DFT results

crystal & space group & functional & result \\
\hline
CsNdZnTe3 & Cmcm & r²SCAN+rVV10 & volume of the unit cell (24 atoms) 890.2 Å³ \\
tetragonal Hf3Te & I-4, tetragonal & r²SCAN & volume of the unit cell (Z = 8) 704.0 Å³ \\
hexagonal Hf4AlN3 & P6_3/mmc, hexagonal & revTPSS & volume of the unit cell 216.6 Å³; number of atoms in the cell 16 \\
Li2ZrMoO6 & R3 & PBE & volume of the unit cell (hexagonal axes, Z = 3) 331.4 Å³ \\
tetragonal Nb2HfN3 & I4/mmm, tetragonal & r²SCAN & volume of the unit cell 133.7 Å³; number of formula units Z 2; volume per atom 11.14 Å³ \\
TlSe-type InTlTe2 & I4/mcm & PET-MAD-S 1.6 (machine-learned potential) & volume of the unit cell 545.2 Å³; number of atoms in the cell 16 \\
monoclinic MoCo4Nb & C2/m, monoclinic & MACE-MPA-0 (machine-learned potential) & volume of the unit cell (Z = 2) 153.1 Å³ \\
beta-VAg3O4 & - & PBEsol & volume of the unit cell (16 atoms) 235.7 Å³ \\
TlYS2 & R-3m & PET-OMAD-S (machine-learned potential) & volume of the unit cell (hexagonal axes, 12 atoms) 300.4 Å³ \\
orthorhombic MnTiWReTa4 & Pmm2, orthorhombic & PBEsol & volume of the unit cell 379.8 Å³; number of atoms in the cell 24; volume per atom 15.82 Å³ \\
triclinic WAlAuO6 & P1, triclinic & r²SCAN & volume of the unit cell (Z = 2) 217.3 Å³; volume per atom 12.07 Å³ \\
monoclinic IrMoGe2 & P2_1, monoclinic & rSCAN & volume of the unit cell (Z = 2) 121.6 Å³ \\
trigonal Ga8N3Sb5 & P3m1, trigonal & PBEsol & volume of the unit cell (Z = 1) 346.0 Å³ \\
NaKS & P4/nmm & PET-OMAD-S (machine-learned potential) & volume of the unit cell 162.1 Å³; number of atoms in the cell 6 \\
Ti5ON4 & C2/m & r²SCAN & volume of the unit cell 191.2 Å³; number of atoms in the cell 20 \\
RbNi2Se2 & I4/mmm & r²SCAN+rVV10 & volume of the unit cell (Z = 2) 207.4 Å³ \\
monoclinic MnCr2V8 & C2/m, monoclinic & r²SCAN & volume of the unit cell 279.4 Å³; number of atoms in the cell 22 \\
monoclinic Ti7Mg16GeO32 & C2, monoclinic & r²SCANh & volume of the unit cell 1185 Å³; number of atoms in the cell 112 \\
rhombohedral Al4PtCoRh2 & R-3m, rhombohedral & PET-OMat-S (machine-learned potential) & volume of the unit cell (hexagonal axes, Z = 3) 321.9 Å³; volume per atom 13.41 Å³ \\
RuTe2 & Pa-3 & r²SCAN+rVV10 & volume of the unit cell (Z = 4) 264.2 Å³; volume per atom 22.02 Å³ \\
monoclinic Co3IrRu2Ta2 & C2/m, monoclinic & PBEsol & volume of the unit cell 210.8 Å³; number of formula units Z 2; volume per atom 13.18 Å³ \\
Zn8AlO5(BO3)2(OH)3 & C2 & r²SCANh & volume of the unit cell 677.0 Å³; number of formula units Z 2; volume per atom 12.09 Å³ \\
tetragonal MoCdTeO6 & P-42_1m, tetragonal & r²SCAN+rVV10 & volume of the unit cell (18 atoms) 248.9 Å³ \\
monoclinic BiLaNa2S4 & P2/m, monoclinic & SevenNet-l3i5 (machine-learned potential) & volume of the unit cell 201.7 Å³; number of formula units Z 1; volume per atom 25.21 Å³ \\
luberoite (Pt5Se4) & - & r²SCAN & volume of the unit cell 338.0 Å³; number of atoms in the cell 18; volume per atom 18.78 Å³ \\
3R-WS2 & - & vdW-DF2 & volume of the unit cell (hexagonal axes) 180.5 Å³; number of atoms in the cell 9 \\
tetragonal In5Nb2 & P4/mbm, tetragonal & r²SCAN & volume of the unit cell (14 atoms) 303.1 Å³ \\
hexagonal SiGe & P6_3/mmc, hexagonal & revTPSS & volume of the unit cell 70.27 Å³; number of atoms in the cell 4 \\
orthorhombic GeWO5 & Amm2, orthorhombic & PBE & volume of the unit cell 178.7 Å³; number of formula units Z 2 \\
Mg3CdZn2O6 & P3m1 & SevenNet-l3i5 (machine-learned potential) & volume of the unit cell (12 atoms) 156.6 Å³ \\
cubic TaPb2ScO6 & - & PBE & volume of the unit cell 552.1 Å³; number of atoms in the cell 40 \\
chalcopyrite SnZnAs2 & - & PET-OMat-S (machine-learned potential) & volume of the unit cell (16 atoms) 421.4 Å³; volume per atom 26.34 Å³ \\